Simulation summary

Ti4MoGeSi2 [Imm2], +2.4% biaxial strain in the (001) plane by OFR2 → mean density of states in a window of roughly ±0.2 eV centred on E_F 0.613 states/eV per atom
orthorhombic ZnOs₂U₂ [#71] by r²SCAN → reflectivity (450 nm) 55 %, reflectivity (550 nm) 55 %, reflectivity (633 nm) 56 %, reflectivity (650 nm) 56 %
tetragonal GaCdAgTe₃ [#122] by HSE → calculated minimum direct band gap 1.21 eV
hexagonal Al₆Zn₃Ca₂ [#189] by r²SCAN → λ⟨ω²⟩ (r2SCAN, with any SOC correction) 197 meV², Allen-Dynes logarithmic average frequency ω_ln (r2SCAN, any SOC correction included) 21.1 meV
orthorhombic In₄RuCa [#63] by r²SCAN → magnitude of the Ru quadrupole coupling constant 45.0 MHz, Ru NQR frequency ν_NQR (highest line) 13.2 MHz
orthorhombic Ir₅Ta [#65], neutral tantalum-site vacancy (V_Ta), 36-atom cell, Ta-rich by HSE (remark: doubtful: it includes the strain energy of another functional's geometry) → formation energy E_f 5.97 eV
monoclinic AlFeLa [#12] by r²SCAN → V_zz(La) 11.2 ×10²¹ V/m², EFG asymmetry parameter η at the La site 0.29, magnitude of the La quadrupole coupling constant 56.0 MHz, La NQR frequency ν_NQR (highest line) 11.9 MHz, V_zz(Fe) 7.94 ×10²¹ V/m², EFG asymmetry parameter η at the Fe site 0.80
triclinic LiCrVP₂O₈F₂ [#1] by r2SCAN+U → Bader partial charge averaged over Li sites 0.92 e, Bader partial charge averaged over Cr sites 2.04 e, Bader partial charge averaged over V sites 2.33 e, Bader partial charge averaged over P sites 3.89 e, Bader partial charge averaged over O sites -1.46 e, Bader partial charge averaged over F sites -0.72 e
tetragonal ZnCdSiSe₄ [#82] by r²SCAN → net magnetic moment μ 0.00 μB per atom
rhombohedral Ba₃Sb₂O₈ [#166], on the lattice of Ba3As2O8 by AK13 → mean high-frequency relative permittivity 3.466, mean long-wavelength refractive index 1.862, refractive index difference n_e − n_o 0.068
monoclinic ZrTe₂O₈ [#15], temperature: 300, carriers: electrons, doping: 19 by AMSET in r2SCAN with spin-orbit coupling → μ_e (AMSET, 300 K) 105 cm2/V·s, Seebeck coefficient calculated with AMSET at room temperature and an electron concentration of 10¹⁹ cm⁻³ -166 uV/K, maximum n-type power factor at room temperature (AMSET) 3.9 μW/(cm K²)
orthorhombic Ti₂ZrSi [#63] by r²SCAN → hyperbolic bandwidth 0.00 eV, mean imaginary part of the interband dielectric function from 800 to 2500 nm 32
trigonal Al₃YCl₁₂ [#151] by r2SCAN+rVV10 → 4d-projected electron count per Y site in the occupied bands 1.6, 3p-projected electron count per Al site in the occupied bands 1.4, 3p-projected electron count per Cl site in the occupied bands 5.4, centre of gravity of the occupied Cl 3p states with respect to the top of the valence band -1.83 eV
tetragonal AlGa₄N₄As [#119], at 10 GPa by HSE12 → mean density of states in a window of roughly ±0.2 eV centred on E_F 0.029 states/eV per atom
Pd3Tl2Se2 [R-3m] by r²SCAN → reflection dip wavelength λ_dip 560 nm, reflectance at the dip 36 %
monoclinic Sn₂PbMgTe₄ [#10], +4.5% biaxial strain in the (001) plane by GGA-PBEsol → mean atomic volume 31.7 Å³ per atom
FeCu5Au6 [Immm] by r²SCAN → mean atomic volume 14.7 Å³ per atom
hexagonal Ag₄MgCa [#191] by r²SCAN → reflectivity (450 nm) 85 %, reflectivity (550 nm) 87 %, reflectivity (633 nm) 88 %, reflectivity (650 nm) 87 %
cubic VTa₃Sr₄O₁₂ [#229] by r2SCAN+U → magnitude of m_s(V) with SOC 1.91 μ_B, total m_s (with SOC) 2.03 μB per formula unit
Mn2Co2Ir2AlSi [P-4m2] by r2SCAN + SOC → orbital magnetic moment of aluminum with spins along c 0.002 μ_B, orbital magnetic moment of silicon with spins along c 0.003 μ_B
rhombohedral Hg₆MgSe₆Te [#160] by GGA-PBEsol → lowest q = 0 optical phonon frequency ν_opt (minus sign if imaginary) 13.40 cm^-1, orientation-averaged phonon thermal conductivity at room temperature 1.088 W m⁻¹ K⁻¹, lattice thermal conductivity κ_⊥ (normal to c) at room temperature 1.146 W m⁻¹ K⁻¹, c-axis phonon thermal conductivity κ_ph at room temperature 0.973 W m⁻¹ K⁻¹, κ_l,avg (300 K, no isotope scattering) 1.093 W m⁻¹ K⁻¹
triclinic C₈H₁₄ClGaN₆S₂ [#2], nitrogen-site vacancy (V_N), site 2i at 0.2 0.93 0.91 by r2SCAN+rVV10 with HSE06 band edges → (+/0) level relative to the valence band maximum 0.64 eV, (+/0) level's depth below the conduction band minimum 1.63 eV
Mn2Sb2O7 [Fd-3m] by r2SCAN+U → convex hull distance ΔE_hull 33 meV atom⁻¹, density ρ 5.89 g cm⁻³, energy of formation including the spin-orbit interaction -1.795 eV atom⁻¹
cubic UCdF₆ [#225] by HSE → largest absolute integrated magnetization in any U atomic sphere 1.67 μ_B